Computed values

Within r²SCAN, half-Heusler HfPtSn is found to have a unit cell volume (12 atoms) of 254.6 Å³.
Within r2SCAN+rVV10, As3SeI7 (No. 8) is found to have a unit cell volume of 767.8 Å³, a number of formula units Z of 2 and a volume per atom of 34.90 Å³.
Within r²SCAN, LuPd5P (No. 123) is found to have a unit cell volume of 111.2 Å³, a number of formula units Z of 1 and a volume per atom of 15.88 Å³.
GaSb3Te6 (No. 8) was studied in PBE+D3(BJ), where its unit cell volume equals 609.6 Å³ and its number of formula units Z equals 2.
LaNi2Sn2 (No. 11) was studied in GGA-PBE, where its unit cell volume (10 atoms) equals 207.1 Å³.
Tl3Cr2PuTe6 (C2/m) was studied in r2SCAN+rVV10, where its unit cell volume (Z = 2) equals 728.2 Å³.
LuTaO4 (Cmmm) was studied in r²SCAN, where its unit cell volume equals 154.5 Å³ and its number of atoms in the cell equals 12.
Sr2Cr2O5 (No. 47) was studied in GGA-PBEsol, where its unit cell volume equals 110.2 Å³ and its number of formula units Z equals 1.
Zn2Ni2O3(O2) (No. 194) was studied in r2SCAN+U, where its unit cell volume (Z = 2) equals 172.8 Å³.
Within SevenNet-l3i5 (machine-learned potential), face-centered cubic iridium is found to have a unit cell volume of 58.23 Å³ and a number of atoms in the cell of 4.
Within rev-vdW-DF2, SnO (tin(II) oxide) (No. 57) is found to have a unit cell volume (Z = 4) of 145.2 Å³ and a volume per atom of 18.15 Å³.
Within SevenNet-l3i5 (machine-learned potential), Hf3TiO8 (C222) is found to have a unit cell volume of 325.2 Å³ and a number of formula units Z of 2.
UCo4Al (No. 216) was studied in MACE-MPA-0 (machine-learned potential), where its unit cell volume (Z = 4) equals 316.9 Å³.
HfVF6 (No. 225) was studied in TPSS, where its unit cell volume (Z = 4) equals 539.0 Å³ and its volume per atom equals 16.84 Å³.
Within MACE-MPA-0 (machine-learned potential), GeSb2O6 (No. 162) is found to have a unit cell volume (9 atoms) of 126.4 Å³.
WAu3 (No. 129) was studied in r²SCAN, where its unit cell volume equals 137.6 Å³ and its number of formula units Z equals 2.